Simulation summary

Task: estimate the r²SCAN+U result for Gd3FeO6 (space group Cmc21) (at 300 K).
Answer: frequency at 50% cumulative lattice thermal conductivity 50 cm^-1 and frequency at 90% cumulative lattice thermal conductivity 136 cm^-1

Task: estimate the DFT (r2SCAN) result for PtSO4 (space group P42/m) (at 300 K).
Answer: frequency at 50% cumulative lattice thermal conductivity 60 cm^-1 and frequency at 90% cumulative lattice thermal conductivity 135 cm^-1

Q: What does DFT (r2SCAN) give for YMoN3 (space group P21/m) (at 300 K)?
A: The frequency at 50% cumulative lattice thermal conductivity is 69 cm^-1 and the frequency at 90% cumulative lattice thermal conductivity is 161 cm^-1.

Q: What does DFT (r2SCAN) give for cubic BaSnO3 (evaluated at temperature T = 600 K)?
A: The frequency at 50% cumulative lattice thermal conductivity is 90 cm^-1 and the frequency at 90% cumulative lattice thermal conductivity is 288 cm^-1.

Q: What does r²SCAN+rVV10 give for SiSeS (space group Cmmm, #65) (evaluated at temperature T = 300 K)?
A: The frequency at 50% cumulative lattice thermal conductivity is 87 cm^-1 and the frequency at 90% cumulative lattice thermal conductivity is 202 cm^-1.

Q: What does r²SCAN+rVV10 give for Cs2AgVS4 (cesium silver vanadium sulfide) (space group Fddd, #70) (evaluated at temperature T = 300 K)?
A: The frequency at 50% cumulative lattice thermal conductivity is 27 cm^-1 and the frequency at 90% cumulative lattice thermal conductivity is 98 cm^-1.

Task: estimate the DFT (r2SCAN) result for Sc2Se2S (space group C2/m, #12) (evaluated at temperature T = 300 K).
Answer: frequency at 50% cumulative lattice thermal conductivity 56 cm^-1 and frequency at 90% cumulative lattice thermal conductivity 146 cm^-1

Task: estimate the DFT (r2SCAN) result for VIrGe (vanadium iridium germanide) (space group F-43m, #216) (evaluated at temperature T = 600 K).
Answer: frequency at 50% cumulative lattice thermal conductivity 73 cm^-1 and frequency at 90% cumulative lattice thermal conductivity 155 cm^-1